- zinc bismuth phosphide (ZnBiP) (P3m1, No. 156): rVV10 density of states within about 0.2 eV of the Fermi level 0.407 states/eV per atom, mean Fermi velocity 7.592 10⁵ m/s
- RbPSe$_{2}$S (Immm, No. 71): r2SCAN+rVV10 vibrational free energy (50 K) 33 meV/atom, vibrational free energy (100 K) 26 meV/atom, vibrational free energy (200 K) 1 meV/atom, vibrational free energy (298 K) -35 meV/atom, vibrational free energy (600 K) -185 meV/atom, vibrational free energy (1000 K) -443 meV/atom
- Be$_{3}$(AsO$_{4}$)$_{2}$ (C2/c, No. 15): r2SCAN electron density of states mass 0.56 m_e, effective density of conduction states at 300 K 1e+19 per cm³, distance to the next conduction band 0.62 eV, hole mass 13 m_e, hole density of states mass 19 m_e, effective density of valence states at 300 K 2e+21 per cm³
- ordered Zr$_{0.5}$Ti$_{0.5}$VSi (P4mm, No. 99), same cell size and shape as ZrTiTa$_{2}$Si$_{2}$: r2SCAN lowest optical phonon at the zone centre (negative if imaginary) 129.5 cm⁻¹
- InGeS$_{3}$ (10$\bar{1}$3) (P$\bar{3}$1m, No. 162), outermost layer S, subsurface S, Ge (out of GeS), S (out of GeS), In, S and S, from the bulk band edges: HSE06 surface electron affinity 4.7 eV
- non-crystalline AsTe (atomic ratio As:Te = 19:81): r2SCAN+rVV10 (remark: a learned potential made the glass; this method failed its lab check; its conductivities tend to be low) Allen-Feldman thermal conductivity (100 K) 0.128 W/(m K), Allen-Feldman thermal conductivity (150 K) 0.132 W/(m K), Allen-Feldman thermal conductivity (200 K) 0.133 W/(m K), Allen-Feldman thermal conductivity (250 K) 0.134 W/(m K), Allen-Feldman thermal conductivity (400 K) 0.135 W/(m K), Allen-Feldman thermal conductivity (500 K) 0.135 W/(m K)
- stannite-type copper magnesium tin sulfide: r2SCAN rms displacement at 298 K (Cu, c) 0.137 Å, rms displacement at 298 K (Cu, perpendicular to c) 0.131 Å, rms displacement at 298 K (Mg, c) 0.119 Å, rms displacement at 298 K (Mg, perpendicular to c) 0.109 Å, rms displacement at 298 K (Sn, c) 0.094 Å, rms displacement at 298 K (Sn, perpendicular to c) 0.097 Å
- CaCr$_{2}$O(PO$_{4}$)$_{2}$ (Pnma, No. 62): r2SCAN+U shifted to the HSE06 gap refractive index at 589 nm (along a) 1.82, refractive index at 589 nm (along b) 1.83, refractive index at 589 nm (along c) 1.77
- α-lead orthovanadate: r2SCAN largest shear thickness coupling k2 14.7 %, largest clamped film e31f 0.95 C/m², largest harvesting figure 3.0 GPa
- amorphous In2O3, Gd on In's site: HSE06 (remark: this method missed its lab check; a learned potential made the glass) standard deviation over sites of the vertical level above valence band (charge +1 to 0) 0.48 eV
- 1T-SnSeS: r2SCAN+rVV10 hole mass (in the ab plane) 0.76 m_e, hole mass (along c) 4.1 m_e
- simonite (TlHgAs$_{3}$S$_{6}$): r2SCAN energy above hull 0.0 meV/atom, cohesive energy 2.87 eV/atom, density 4.71 g/cm³, formation energy with spin-orbit coupling -0.229 eV/atom; vs expt.: density = 5.036 g/cm³ (simonite, single crystal, calculated from cell, X-ray cell)